Simulation summary

1. Al10 Ta1 W1 (P312, No. 149): HISS theoretical band gap 0.00 eV
2. Cs2 Na1 P1 (P6_3/mmc, No. 194): DFT (r2SCAN) theoretical band gap 0.73 eV
3. As2 Ba1 Li4 (R-3m, No. 166): hybrid DFT (HSE06) theoretical band gap 1.24 eV
4. GaSb3S3Te3 (Pm), -1% uniaxial strain along [010]: r²SCAN+rVV10 theoretical band gap 0.00 eV
5. Ag1 As2 Mn1 O7 (C2, No. 5): hybrid DFT (HSE06) theoretical band gap 1.50 eV
6. BeZn3S2Se2 (Cmm2), -1% biaxial strain in the (001) plane: hybrid DFT (HSE06) theoretical band gap 3.28 eV
7. Ca1 Hf1 In2 O6 (R3, No. 146): hybrid DFT (HSE06) theoretical band gap 4.17 eV
8. SrGaAl3O7 (C2/c, No. 15), randomly mixed alloy: hybrid DFT (HSE06) theoretical band gap 5.19 eV